r2SCAN+rVV10 gives SnBi2 (C2/m) a density of 9.33 g/cc.

r2SCAN gives CaTa6C3S6 (C2/m) an elastic tensor component C11 of 253 GPa, an elastic tensor component C12 of 66.4 GPa, an elastic tensor component C13 of 41.5 GPa, an elastic tensor component C22 of 252 GPa, an elastic tensor component C23 of 41.5 GPa and an elastic tensor component C33 of 128 GPa.

MACE-MPA-0 (machine-learned potential) predicts that AgAlS2 (#84) (at the lattice parameters of AgAlSe2) has a lowest ω_opt(Γ) (< 0 if imaginary) of 51.57 cm^-1.

r2SCAN gives Bi2TaNbO8 (P2) a median ħω of optical transitions of 6.564 eV.

r2SCAN gives Hf3V2Se9Te (P3m1) a net magnetic moment μ of 0.15 μB per atom.

r2SCAN+rVV10 gives orthorhombic BaPdS2 (010) grown on PbFCl-type lanthanum fluorosulfide (001) an interfacial work of separation of 0.40 J/m^2, a d_min (film–substrate) of 3.13 angstrom and an interfacial dipole of -1.16 eV.

r2SCAN and r2SCAN+rVV10 predicts that SbPS (#1) (remark: signs depend on the cell's orientation) has a Pockels coefficient r21 of 5.13 pm/V, a Pockels coefficient r33 of 4.68 pm/V, a Pockels coefficient r22 of -4.30 pm/V, a Pockels coefficient r11 of -3.52 pm/V, a Pockels coefficient r62 of 2.68 pm/V and a Pockels coefficient r41 of 2.15 pm/V.

HISS gives ZnHfO3 (#161) a calculated Eg (direct) of 6.374 eV.

r2SCAN predicts that LaPdPt4 (P-6m2) (remark: metallic, and in good metals electrons carry most of the heat) has a PBEsol Wiedemann-Franz electronic thermal conductivity κel at room temperature of 31 W/(m·K), a B/G of 2.53, a longitudinal elastic wave velocity (vl) of 4.31 km/s, a sound velocity vT (shear mode) of 2.19 km/s, a vm of 2.46 km/s, a ΘD of 276 K and a minimum lattice thermal conductivity of 0.69 W/(m·K).

r2SCAN gives Hf4InSiC2 (P-6m2) an unscreened Drude ħω_p of 3.97 eV, an unscreened plasma energy (minimum over polarisation directions) of 3.02 eV, a lowest plasmon energy ħω_pl of 17.37 eV, a quasi-static Q_LSPR (−ε1/ε2) at 633 nm of 0.10, a solar absorptivity of the opaque material of 46 % and a fraction of daylight transmitted by a 10-nm-thick film of 29 %.

r2SCAN predicts that Ca2Pd2Sn (#71) has a resistivity–mean free path product along the worst axis of 38.6 ×10⁻¹⁶ Ω m².

PBEsol predicts that CuIn2SbSe2 (#119) has a volume of 27.4 A^3/atom.

r2SCAN+rVV10 gives CoZr6Br15 (Im-3m) a ΔEf of -1.55 eV/atom.

r2SCAN predicts that Sr2Pd6Ge (#225) has an EFG tensor eigenvalue Vzz for Sr of 0.00 ×10²¹ V/m², an EFG tensor eigenvalue Vzz for Pd of -4.76 ×10²¹ V/m², a ηQ(Pd) of 0.00, an abs(CQ) for Pd of 76.0 MHz, a highest ν_NQR(Pd) of 22.8 MHz and an EFG tensor eigenvalue Vzz for Ge of 0.00 ×10²¹ V/m².

r2SCAN gives the (100) surface of Hf3TiSi4 (Pm) (ending in TiSi over Si and, on the other side, ending in HfSi over HfSi and Hf) a mean surface energy γ of 1.94 J/m^2 and a mean direction-averaged surface stress (tensile positive) of 1.0 N/m.

r2SCAN predicts that LiYMgMoN4 (#7) has an electronic dielectric constant of 5.50, a frequency of the lowest Γ-point optical mode of 100 cm^-1, a maximum phonon frequency ω_max at Γ (with NAC) of 875 cm^-1 and a mean wavenumber of the polar vibrational modes of 304 cm^-1.